hexagonal ZrOsAs (#189) by r2SCAN → absorption cross section per particle volume (C_abs/V) for a small sphere immersed in water, 400 to 700 nm 10 μm²/μm³, absorption cross section per particle volume (C_abs/V) for a small sphere immersed in water, 700 to 1350 nm 4.6 μm²/μm³
tetragonal LaMg2PtAu (#107) by r2SCAN → absorption cross section per particle volume (C_abs/V) for a small sphere immersed in water, 400 to 700 nm 28 μm²/μm³, absorption cross section per particle volume (C_abs/V) for a small sphere immersed in water, 700 to 1350 nm 5.2 μm²/μm³
SrMg6Ni6 (Immm) by r2SCAN → absorption cross section per particle volume (C_abs/V) for a small sphere immersed in water, 400 to 700 nm 18 μm²/μm³, absorption cross section per particle volume (C_abs/V) for a small sphere immersed in water, 700 to 1350 nm 5.3 μm²/μm³
orthorhombic K3Au5Tl (#74) by r2SCAN → absorption cross section per particle volume (C_abs/V) for a small sphere immersed in water, 400 to 700 nm 24 μm²/μm³, absorption cross section per particle volume (C_abs/V) for a small sphere immersed in water, 700 to 1350 nm 6.4 μm²/μm³
rhombohedral ScNbMn4 (#160) by r2SCAN → absorption cross section per particle volume (C_abs/V) for a small sphere immersed in water, 400 to 700 nm 13 μm²/μm³, absorption cross section per particle volume (C_abs/V) for a small sphere immersed in water, 700 to 1350 nm 4.4 μm²/μm³
orthorhombic Ni3Cu2Ga8 (#65) by r2SCAN → absorption cross section per particle volume (C_abs/V) for a small sphere immersed in water, 400 to 700 nm 15 μm²/μm³, absorption cross section per particle volume (C_abs/V) for a small sphere immersed in water, 700 to 1350 nm 4.2 μm²/μm³
tetragonal Pd7CuAs2 (#139) by r2SCAN → absorption cross section per particle volume (C_abs/V) for a small sphere immersed in water, 400 to 700 nm 18 μm²/μm³, absorption cross section per particle volume (C_abs/V) for a small sphere immersed in water, 700 to 1350 nm 5.7 μm²/μm³
tetragonal CaMg8Pd4 (#139) by r2SCAN → absorption cross section per particle volume (C_abs/V) for a small sphere immersed in water, 400 to 700 nm 30 μm²/μm³, absorption cross section per particle volume (C_abs/V) for a small sphere immersed in water, 700 to 1350 nm 3.1 μm²/μm³
orthorhombic Sc4Ni2C5 (#25) by r2SCAN → absorption cross section per particle volume (C_abs/V) for a small sphere immersed in water, 400 to 700 nm 17 μm²/μm³, absorption cross section per particle volume (C_abs/V) for a small sphere immersed in water, 700 to 1350 nm 5.7 μm²/μm³
CoP (Pnma) by r2SCAN → absorption cross section per particle volume (C_abs/V) for a small sphere immersed in water, 400 to 700 nm 13 μm²/μm³, absorption cross section per particle volume (C_abs/V) for a small sphere immersed in water, 700 to 1350 nm 4.9 μm²/μm³
hexagonal YPd6As4 (#187) by r2SCAN → absorption cross section per particle volume (C_abs/V) for a small sphere immersed in water, 400 to 700 nm 19 μm²/μm³, absorption cross section per particle volume (C_abs/V) for a small sphere immersed in water, 700 to 1350 nm 6.2 μm²/μm³
Zr2Co3Ni (R-3m) by r2SCAN → absorption cross section per particle volume (C_abs/V) for a small sphere immersed in water, 400 to 700 nm 12 μm²/μm³, absorption cross section per particle volume (C_abs/V) for a small sphere immersed in water, 700 to 1350 nm 3.4 μm²/μm³
orthorhombic V2MnB2 (#71) by r2SCAN → absorption cross section per particle volume (C_abs/V) for a small sphere immersed in water, 400 to 700 nm 12 μm²/μm³, absorption cross section per particle volume (C_abs/V) for a small sphere immersed in water, 700 to 1350 nm 4.0 μm²/μm³
rhombohedral GaZr4Se8 (#166) by r2SCAN+rVV10 → absorption cross section per particle volume (C_abs/V) for a small sphere immersed in water, 400 to 700 nm 14 μm²/μm³, absorption cross section per particle volume (C_abs/V) for a small sphere immersed in water, 700 to 1350 nm 2.8 μm²/μm³
tetragonal AgGa2Al5 (#139) by r2SCAN → absorption cross section per particle volume (C_abs/V) for a small sphere immersed in water, 400 to 700 nm 3.8 μm²/μm³, absorption cross section per particle volume (C_abs/V) for a small sphere immersed in water, 700 to 1350 nm 1.1 μm²/μm³
SrPd2InSn (P4/nmm) by r2SCAN → absorption cross section per particle volume (C_abs/V) for a small sphere immersed in water, 400 to 700 nm 38 μm²/μm³, absorption cross section per particle volume (C_abs/V) for a small sphere immersed in water, 700 to 1350 nm 4.3 μm²/μm³